Computed values

Ca-Cd-Pb compound CaCdPb (P-62m); r2SCAN + spin-orbit coupling (remark: The undoped crystal's own electrons and holes change the coefficient by 10 μV/K or more up to 10²⁰ per cm³ at 300 K, up to 10²¹ at 600 K and up to 10²¹ at 900 K, and the second set's often at heavier doping and lower temperature too. Those values, of which some even have their sign reversed, hang on the overlap, and on giving electrons and holes the same relaxation time. r2SCAN can close a real gap. HSE06 gives these bands no gap); intrinsic carrier concentration ni at T = 300 K: 5.9e+20 cm⁻³; intrinsic carrier concentration ni at T = 600 K: 6.1e+20 cm⁻³; intrinsic carrier concentration ni at T = 900 K: 6.4e+20 cm⁻³
TlSe-type InGaTe2; r2SCAN + spin-orbit coupling (remark: The undoped crystal's own electrons and holes change the coefficient by 10 μV/K or more up to 10²⁰ per cm³ at 300 K, up to 10²⁰ at 600 K and up to 10²⁰ at 900 K, and the second set's often at heavier doping and lower temperature too. Those values, of which some even have their sign reversed, hang on the overlap, and on giving electrons and holes the same relaxation time. r2SCAN can close a real gap. HSE06 gives these bands a gap of 0.05 eV); intrinsic carrier concentration ni at T = 300 K: 2.6e+19 cm⁻³; intrinsic carrier concentration ni at T = 600 K: 5.7e+19 cm⁻³; intrinsic carrier concentration ni at T = 900 K: 9.3e+19 cm⁻³
D024 TiPt3; HSE06 + spin-orbit coupling; intrinsic carrier concentration ni at T = 300 K: 1.9e+20 cm⁻³; intrinsic carrier concentration ni at T = 600 K: 2.7e+20 cm⁻³; intrinsic carrier concentration ni at T = 900 K: 4.4e+20 cm⁻³
potassium gold telluride KAuTe (P63/mmc); r2SCAN + spin-orbit coupling (remark: The undoped crystal's own electrons and holes change the coefficient by 10 μV/K or more up to 10²⁰ per cm³ at 300 K, up to 10²⁰ at 600 K and up to 10²⁰ at 900 K, and the second set's often at heavier doping and lower temperature too. Those values, of which some even have their sign reversed, hang on the overlap, and on giving electrons and holes the same relaxation time. r2SCAN can close a real gap); intrinsic carrier concentration ni at T = 300 K: 1.1e+19 cm⁻³; intrinsic carrier concentration ni at T = 600 K: 2.3e+19 cm⁻³; intrinsic carrier concentration ni at T = 900 K: 4e+19 cm⁻³